Simulation summary

Na2SrAg2Sb2 [R-3m] | r2SCAN+rVV10 | mean Bader charge (Na) 0.80 e | mean Bader charge (Sr) 1.44 e | mean Bader charge (Ag) -0.37 e | mean Bader charge (Sb) -1.14 e
PtYbP [P-6m2, hexagonal] | r²SCAN | colour CIELAB (L*) 76 | colour CIELAB (a*) -2